Simulation summary

According to r2SCAN meta-GGA, Sc₂VC₂(101̄3) (space group P3̄m1) has a surface energy per unit area of 1.4 J m-2.